Computed values

## monoclinic ordered Na0.5Li0.5TaTe2 in C2/m
DFT-r2SCAN results
lattice constant a: 6.560 Å
lattice constant b: 3.789 Å
lattice constant c: 15.42 Å
density: 7.816 g/cm³
mean distance to the nearest neighbour: 2.864 Å
mean distance from Ta to its 6 nearest neighbours: 2.810 Å

## SnSbSe2 in P21/m, -1.5% biaxial strain in the (001) plane
DFT-r2SCAN results
lattice constant a: 4.981 Å
lattice constant b: 4.054 Å
lattice constant c: 11.31 Å
density: 5.798 g/cm³
mean distance to the nearest neighbour: 2.650 Å
shortest distance from Sn to its first shell of neighbours: 2.723 Å